DFT results

triclinic C₁₄H₂₀CuN₁₀O₈ [P1̄] by HSE06 => theoretical VBM–CBM gap 4.19 eV
AgMnScCl6 [P-31c] by r²SCAN+U shifted to the HSE06 gap => refractive index in the long-wavelength limit 1.87, ion-clamped dielectric constant 3.51, index of refraction n for 589 nm light 1.92, optical birefringence (λ → ∞) 0.014, birefringence Δn at 589 nm 0.013, Abbe number 27
orthorhombic NiRhGe₂ [Pmn2₁] by r²SCAN => number of electrons in occupied 3d states per Ni atom 8.9, mean energy of the filled nickel 3d states measured from the Fermi level -2.24 eV, number of electrons in occupied 4d states per Rh atom 8.4, mean energy of the filled rhodium 4d states measured from the Fermi level -3.19 eV, number of electrons in occupied 4s states per Ge atom 1.4, mean energy of the filled germanium 4s states measured from the Fermi level -9.12 eV
orthorhombic NbSi₃CGe₃ [Pmm2] by r²SCAN => cell volume per atom 18.9 Å3/atom
Hf₄ZrSe₁₀, 2D slab, biaxially strained in plane by +3% by r²SCAN => direction-averaged hole mass mh (harmonic mean) 0.215 m_e, strain energy Es 19.39 meV/atom, average in-plane stress σ2D (+ tensile, − compressive) 2.357 N/m
triclinic SrFe₂(P₂O₇)₂ [P1̄] by r²SCAN+U => effective mass mn* for electrons 7° away from the a axis 17 m_e
TiAuGa [F-43m] by r²SCAN (remark: signs depend on the cell's orientation) => piezoelectric polarisation per unit strain, e14 0.30 C/m2
triclinic ScTi₃S₆ [P1̄] by r²SCAN => stiffness matrix element C44 45.3 GPa, stiffness matrix element C55 44.0 GPa, stiffness matrix element C66 54.1 GPa, stiffness matrix element C14 4.0 GPa, stiffness matrix element C15 2.0 GPa, stiffness matrix element C16 0.0 GPa
amorphous Hf90La10 oxide by r²SCAN+rVV10 (remark: a learned potential made the glass) => specific mass 9.08 g/cc
monoclinic Zr₄Ir₂In₅ [P2/m] by r²SCAN => number of electrons in occupied 5p states per In atom 2.2, mean energy of the filled indium 5p states measured from the Fermi level -2.92 eV
triclinic BaGaB₄O₈(OH)·H₂O [P1̄] by r²SCAN => shear modulus 24.3 GPa, Young's modulus E 64.3 GPa, Poisson's ratio σ 0.32, volumetric mass density 3.35 g/cc, incompressibility K 57.6 GPa, AU 3.1
GeSc2Te4 [I-4m2] by WC => theoretical Eg^dir 0.196 eV
Ho5Pt3 [P63/mcm] by r²SCAN => density of states at the Fermi energy including spin-orbit interaction 0.79 per eV per atom
amorphous Si53Li29Al18 oxide by r²SCAN with HSE06's shift (remark: a learned potential made the glass) => theoretical Tauc optical gap 6.641 eV, real part of the refractive index at 633 nm 1.536
hexagonal Y₅Sn₃Ge [P6₃/mcm] by r²SCAN => number of electrons in occupied 4d states per Y atom 2.0, mean energy of the filled yttrium 4d states measured from the Fermi level -1.84 eV, number of electrons in occupied 5s states per Sn atom 1.4, mean energy of the filled tin 5s states measured from the Fermi level -7.24 eV, number of electrons in occupied 5p states per Sn atom 3.1, mean energy of the filled tin 5p states measured from the Fermi level -1.91 eV
NbV6Mo3 [P21/m] by r²SCAN => saturation magnetization 0.12 T, P(EF) -18 %